DFT results

According to LDA, GaGeBi (R-3m) has a unit cell volume (hexagonal axes) of 498.7 Å³ and a number of formula units Z of 6.

At the r²SCAN+U level, MgSn2VO6 (R-3) shows a unit cell volume (hexagonal axes) of 1524 Å³ and a number of atoms in the cell of 120.